Calculated properties

* BaPtAs₂ in Cmcm, no. 63: DFT-r2SCAN percent a-axis strain at 1% volumetric strain 0.35, percentage b-axis strain at 1% volumetric strain 0.35, Δc/c0 in percent at a ΔV/V0 of 1% 0.30
* NdZnSbO in P4/nmm, no. 129: DFT-r2SCAN percent a-axis strain at 1% volumetric strain 0.25, Δc/c0 in percent at a ΔV/V0 of 1% 0.50
* SrAgTeF in P4/nmm, no. 129: DFT-r2SCAN percent a-axis strain at 1% volumetric strain 0.24, Δc/c0 in percent at a ΔV/V0 of 1% 0.51
* beta-CdP2 in P43212: DFT-r2SCAN percent a-axis strain at 1% volumetric strain 0.36, Δc/c0 in percent at a ΔV/V0 of 1% 0.27
* Y₄Zr₃O₁₂ in P1̄, no. 2: DFT-r2SCAN percent a-axis strain at 1% volumetric strain 0.26, percentage b-axis strain at 1% volumetric strain 0.28, Δc/c0 in percent at a ΔV/V0 of 1% 0.46
* dwornikite (NiSO₄·H₂O): r2SCAN+U percent a-axis strain at 1% volumetric strain 0.16, percentage b-axis strain at 1% volumetric strain 0.38, Δc/c0 in percent at a ΔV/V0 of 1% 0.29
* YbGa₂ in P6₃/mmc, no. 194: DFT-r2SCAN percent a-axis strain at 1% volumetric strain 0.24, Δc/c0 in percent at a ΔV/V0 of 1% 0.53
* CaGe(PO₄)₂ in C2/c, no. 15: DFT-r2SCAN percent a-axis strain at 1% volumetric strain 0.62, percentage b-axis strain at 1% volumetric strain 0.07, Δc/c0 in percent at a ΔV/V0 of 1% 0.39